[GGA-PBEsol] Rb₄Br₃F (#221) (remark: doubtful: the cell and its end members may not have kept one structure): excess enthalpy over a mechanical mixture of Fm-3m RbF and Fm-3m RbBr = 91.52 meV/atom